Calculated properties

C17H12BrNO in P-1
functional: r2SCAN+rVV10
formation energy: -0.1 eV/atom

Ca4ZnGa3 in Pmm2
functional: DFT (r2SCAN)
unscreened plasma energy of free electrons: 3.67 eV
least unscreened plasma energy over polarisations: 1.66 eV
lowest plasmon: 11.83 eV
plasmonic quality −ε1/ε2 at 633 nm: 0.56
sunlight absorbed by an opaque piece: 39 %
daylight through a 10 nm film: 38 %

KNb(PO4)2 in C2/c
functional: DFT (r2SCAN)
formation energy: -2.6 eV/atom

BaPbBiSbO$_{6}$ in R3
functional: hybrid DFT (HSE06)
computed band gap: 3.0 eV

AgCd$_{2}$AlSe$_{4}$ in I$\bar{4}$2m, element: Se, face: (0 0 1)
functional: r2SCAN+rVV10
energy of a vacancy of Se in a face: 2.02 eV

Na$_{2}$Zn$_{2}$(C$_{2}$O$_{4}$)$_{3}$·2H$_{2}$O in P2$_{1}$/c
functional: r2SCAN+rVV10
nearest neighbours (H–O): 0.98 Å
nearest neighbours (C–O): 1.25 Å
nearest neighbours (Zn–O): 2.04 Å
nearest neighbours (Na–O): 2.30 Å

Fm-3m BaF2(111) on Im-3m Ta(110)
functional: r2SCAN+rVV10
remark: this method missed its lab check
static permittivity of the film along the normal: 7.41

Ni$_{13}$Al$_{2}$ in P$\bar{1}$
functional: DFT (r2SCAN)
log moment slope with log volume: 1.51
hydrostatic bulk modulus: 204 GPa

Li(N2H4)2(BH4) in Pca21
functional: r2SCAN+rVV10
mean Bader charge (Li): 0.89 e
mean Bader charge (B): 1.79 e
mean Bader charge (N): -0.81 e
mean Bader charge (H): 0.05 e

Lu$_{4}$SnN$_{3}$ in P6$_{3}$/mmc
functional: DFT (r2SCAN)
shear modulus: 102 GPa
Young's modulus: 247 GPa

tetragonal RbLi₂CuSe₂ in I4/mmm
functional: hybrid DFT (HSE06)
computed band gap: 3.3 eV

NbMn4In in F-43m
functional: DFT (r2SCAN)
field gradient Vzz (Nb): -3.32 ×10²¹ V/m²
field gradient's asymmetry (Nb): 0.00
quadrupole coupling size (Nb): 25.7 MHz
highest NQR line (Nb): 4.28 MHz
field gradient Vzz (Mn): -4.11 ×10²¹ V/m²
field gradient's asymmetry (Mn): 0.62

GaSi in P-3m1
functional: DFT (r2SCAN)
net magnetic moment: 0.0 μB/atom

RhRuNbO$_{6}$ in P$\bar{3}$1c
functional: DFT (r2SCAN)
mean Bader charge (Rh): 1.36 e
mean Bader charge (Ru): 1.98 e
mean Bader charge (Nb): 2.78 e
mean Bader charge (O): -1.02 e

TiMnCo$_{2}$Rh$_{2}$Al$_{2}$ in P$\bar{4}$m2
functional: DFT (r2SCAN)
states at the Fermi level: 0.18 per eV per atom

Sc$_{5}$Si$_{4}$ in Pnma
functional: DFT (r2SCAN)
mean Bader charge (Sc): 1.47 e
mean Bader charge (Si): -1.84 e